First-principles data

With r²SCAN+rVV10, we obtain for monoclinic SnZrMgO4 (P21/c, monoclinic) a volume of the conventional unit cell (56 atoms) of 756.0 Å³.
Calculations on monoclinic hafnium tetrachloride (HfCl4) (P2/c, monoclinic) with LDA yield a cell volume of 241.2 Å³, a number of formula units Z of 2 and a volume per atom of 24.12 Å³.
With PBE, we obtain for monoclinic HgZn3S2Se2 (Cm, monoclinic) a volume of the conventional unit cell of 375.5 Å³, a number of atoms in the cell of 16 and a volume per atom of 23.47 Å³.
With r2SCAN, we obtain for tetragonal AlRuY2C (P4/mmm, tetragonal) a cell volume V (5 atoms) of 95.50 Å³.
With LAK, we obtain for hexagonal SrLiP (P63/mmc, hexagonal) a unit cell volume of 134.5 Å³, a number of atoms in the cell of 6 and a volume per atom of 22.41 Å³.
With PBEsol, we obtain for hexagonal AlBiSc2O6 (P-6m2, hexagonal) a cell volume V of 128.2 Å³, a number of formula units Z of 1 and a volume per atom of 12.82 Å³.
Calculations on monoclinic Sn2Ag5CuSb2 (Pm, monoclinic) with HSE06 yield a cell volume (Z = 1) of 210.4 Å³.
With r²SCAN+rVV10, we obtain for trigonal Hg2SrRb3Cl9 (P-3m1, trigonal) a cell volume of 465.0 Å³, a number of formula units Z of 1 and a volume per atom of 31.00 Å³.
Calculations on orthorhombic CuBi2KS4 (Cmc21, orthorhombic) with PBE yield a volume of the unit cell (Z = 4) of 818.6 Å³.
Calculations on rhombohedral molybdenum(VI) oxide (MoO3) (R3c, rhombohedral) with r²SCAN+rVV10 yield a conventional cell volume (hexagonal axes) of 307.9 Å³ and a number of formula units Z of 6.
Calculations on BaAl2Si2 (Cmcm) with r2SCAN yield a volume of the unit cell (Z = 4) of 479.2 Å³.
Calculations on cubic ZnRhSb (F-43m, cubic) with r²SCAN+D3(BJ) yield a volume of the conventional unit cell of 220.8 Å³ and a number of formula units Z of 4.
Calculations on alpha-germanium monosulfide with r²SCAN+rVV10 yield a cell volume of 168.4 Å³, a number of formula units Z of 4 and a volume per atom of 21.05 Å³.
Calculations on tetragonal VY2PO8 (I-4m2, tetragonal) with LDA yield a unit cell volume of 290.2 Å³ and a number of formula units Z of 2.
With r2SCAN, we obtain for trigonal potassium hexafluoroiridate(IV) (K2IrF6) (P-3m1, trigonal) a volume of the unit cell of 131.0 Å³ and a number of formula units Z of 1.
With PBE, we obtain for Ni2InBi (Pmn21) a unit cell volume (Z = 2) of 143.1 Å³.
With r²SCAN+U, we obtain for orthorhombic Ga2CoO5 (Pnnm, orthorhombic) a volume of the unit cell of 396.8 Å³, a number of atoms in the cell of 32 and a volume per atom of 12.40 Å³.
Calculations on cubic Al2NiRu (Fm-3m, cubic) with r²SCAN+rVV10 yield a unit cell volume (16 atoms) of 198.5 Å³.
Calculations on orthorhombic Sr2Li3Ge5 (Ibam, orthorhombic) with r2SCAN yield a cell volume (Z = 4) of 827.2 Å³ and a volume per atom of 20.68 Å³.
Calculations on zircon erbium orthovanadate with PBE yield a unit cell volume of 323.5 Å³ and a number of formula units Z of 4.
Calculations on zinc-blende GaP (F-43m) with PBE yield a cell volume V (Z = 4) of 170.4 Å³.
With LDA, we obtain for In2AlAs3 (P3m1) a volume of the unit cell of 154.4 Å³ and a number of atoms in the cell of 6.
Calculations on monoclinic CaGe3Te4 (Pm, monoclinic) with r2SCAN yield a unit cell volume of 231.9 Å³, a number of atoms in the cell of 8 and a volume per atom of 28.99 Å³.
With r2SCAN, we obtain for monoclinic Au6CuK (C2/m, monoclinic) a unit cell volume (Z = 2) of 317.6 Å³.